Simulation summary

- orthorhombic BaIrIn₂ intermetallic (space group #63), (100) facet, terminated by BaIrIn₂ over BaIrIn₂: r²SCAN work function 3.40 eV
- vanadium boride VB₂, (10-11) slab, about 8 Å thick: r²SCAN work function 4.60 eV
- tetragonal lithium iron arsenide LiFeAs(001) surface (space group #129): PBEsol work function 2.98 eV
- NbBe2 (space group Fd-3m), (111) surface, ending in 3 Be over Nb: r²SCAN work function 5.11 eV
- Rh, (0001) slab, about 13 Å thick: EV93 work function 4.41 eV
- monoclinic palladium germanide Pd₅Ge₃(001) surface (space group #15): r²SCAN work function 4.59 eV
- ε-Ti₂N(001) surface (space group #136), terminated by Ti₂N over Ti₂N: r²SCAN work function 3.14 eV
- ScRhCu2 (space group I4/mmm), (100) surface, 7.3 Å film: LDA work function 3.63 eV
- hexagonal LaIrSn intermetallic (space group #189), (10-10) facet: r²SCAN work function 2.75 eV
- orthorhombic Mg₆Ni intermetallic (space group #63), (100) facet, no spin: r²SCAN work function 3.50 eV
- L12 ThIn₃(110) surface, terminated by 2 In over ThIn: r²SCAN work function 4.02 eV
- hexagonal LaPt₂Ga intermetallic (space group #194), (10-10) facet, 15.2 Å film: r²SCAN work function 3.62 eV
- orthorhombic Y₃Sn₇ intermetallic (space group #65), (100) facet, 8.7 Å film: r²SCAN+SOC work function 3.93 eV
- monoclinic Ni₃SiB(100) surface (space group #12), no spin: r²SCAN work function 4.93 eV
- hexagonal yttrium nickel aluminum germanide Y₃NiAl₃Ge₂(0001) surface (space group #189), terminated by Y₃Ni over Al₃Ge₂: r²SCAN work function 3.45 eV
- NbIr (space group Pmma), (111) surface: r²SCAN work function 4.25 eV